SrTe2F10 in C2/c, holes by HSE06 with spin–orbit coupling → S at carrier concentration 1e+18 cm⁻³ and T = 300 K 704 μV/K, S at carrier concentration 1e+19 cm⁻³ and T = 300 K 506 μV/K, S at carrier concentration 1e+20 cm⁻³ and T = 300 K 311 μV/K, S at carrier concentration 1e+21 cm⁻³ and T = 300 K 142 μV/K
Ca4O3F2 in C2/m, #12, hole-type charge carriers by r²SCAN with spin–orbit coupling → S at carrier concentration 1e+18 cm⁻³ and T = 300 K 668 μV/K, S at carrier concentration 1e+19 cm⁻³ and T = 300 K 470 μV/K, S at carrier concentration 1e+20 cm⁻³ and T = 300 K 276 μV/K, S at carrier concentration 1e+21 cm⁻³ and T = 300 K 118 μV/K
barium hexafluoroplumbate(IV) (BaPbF6) in R-3, #148, hole-type charge carriers by r²SCAN with spin–orbit coupling (remark: The holes are so heavy that they may hop rather than move in bands, which the calculation assumes) → S at carrier concentration 1e+18 cm⁻³ and T = 300 K 862 μV/K, S at carrier concentration 1e+19 cm⁻³ and T = 300 K 664 μV/K, S at carrier concentration 1e+20 cm⁻³ and T = 300 K 466 μV/K, S at carrier concentration 1e+21 cm⁻³ and T = 300 K 269 μV/K
MgBeS2 in I-42d, #122, free carriers (electrons) by r²SCAN with spin–orbit coupling → S at carrier concentration 1e+18 cm⁻³ and T = 300 K -380 μV/K, S at carrier concentration 1e+19 cm⁻³ and T = 300 K -191 μV/K, S at carrier concentration 1e+20 cm⁻³ and T = 300 K -57 μV/K
BaMg2Al2N4 in Cm, #8, free carriers (electrons) by r²SCAN with spin–orbit coupling → S at carrier concentration 1e+18 cm⁻³ and T = 300 K -503 μV/K, S at carrier concentration 1e+19 cm⁻³ and T = 300 K -307 μV/K, S at carrier concentration 1e+20 cm⁻³ and T = 300 K -132 μV/K, S at carrier concentration 1e+21 cm⁻³ and T = 300 K -37 μV/K
La3Si2O8Cl in C2/c, #15, free carriers (electrons) by r²SCAN with spin–orbit coupling (remark: The electrons are so heavy that they may hop rather than move in bands, which the calculation assumes) → S at carrier concentration 1e+18 cm⁻³ and T = 300 K -804 μV/K, S at carrier concentration 1e+19 cm⁻³ and T = 300 K -606 μV/K, S at carrier concentration 1e+20 cm⁻³ and T = 300 K -407 μV/K, S at carrier concentration 1e+21 cm⁻³ and T = 300 K -206 μV/K
YMoN3 in Ama2, holes by HSE06 with spin–orbit coupling → S at carrier concentration 1e+18 cm⁻³ and T = 300 K 656 μV/K, S at carrier concentration 1e+19 cm⁻³ and T = 300 K 458 μV/K, S at carrier concentration 1e+20 cm⁻³ and T = 300 K 270 μV/K, S at carrier concentration 1e+21 cm⁻³ and T = 300 K 116 μV/K
Ba2Zn2ClF7 in P21/m, #11, free carriers (electrons) by r²SCAN with spin–orbit coupling → S at carrier concentration 1e+18 cm⁻³ and T = 300 K -416 μV/K, S at carrier concentration 1e+19 cm⁻³ and T = 300 K -225 μV/K, S at carrier concentration 1e+20 cm⁻³ and T = 300 K -75 μV/K
BaBiO2I in Cmcm, electrons by r²SCAN with spin–orbit coupling → S at carrier concentration 1e+18 cm⁻³ and T = 300 K -601 μV/K, S at carrier concentration 1e+19 cm⁻³ and T = 300 K -403 μV/K, S at carrier concentration 1e+20 cm⁻³ and T = 300 K -208 μV/K, S at carrier concentration 1e+21 cm⁻³ and T = 300 K -57 μV/K
hafnium trisulphide (HfS3) in P21/m, #11, free carriers (electrons) by HSE06 with spin–orbit coupling → S at carrier concentration 1e+18 cm⁻³ and T = 300 K -524 μV/K, S at carrier concentration 1e+19 cm⁻³ and T = 300 K -326 μV/K, S at carrier concentration 1e+20 cm⁻³ and T = 300 K -134 μV/K, S at carrier concentration 1e+21 cm⁻³ and T = 300 K -32 μV/K
BiZrO4 in P-1, #2, free carriers (electrons) by HSE06 with spin–orbit coupling → S at carrier concentration 1e+18 cm⁻³ and T = 300 K -503 μV/K, S at carrier concentration 1e+19 cm⁻³ and T = 300 K -307 μV/K, S at carrier concentration 1e+20 cm⁻³ and T = 300 K -131 μV/K, S at carrier concentration 1e+21 cm⁻³ and T = 300 K -32 μV/K
BaSr2S3 in P-3m1, #164, free carriers (electrons) by HSE06 with spin–orbit coupling → S at carrier concentration 1e+18 cm⁻³ and T = 300 K -499 μV/K, S at carrier concentration 1e+19 cm⁻³ and T = 300 K -303 μV/K, S at carrier concentration 1e+20 cm⁻³ and T = 300 K -127 μV/K, S at carrier concentration 1e+21 cm⁻³ and T = 300 K -31 μV/K